DFT results

diindium monoxide, 2D form; SevenNet-l3i5 (machine-learned potential) (remark: doubtful: it includes the strain energy of another functional's geometry); ΔEf: -0.50 eV/atom
Ga4GeSb2Se [I-42m]; r2SCAN+rVV10; ΔEf: -0.24 eV/atom
ReTe2 [P-6m2]; rev-vdW-DF2; ΔEf: 0.22 eV/atom
MnNi3S4 [P-43m]; GAM; ΔEf: -0.24 eV/atom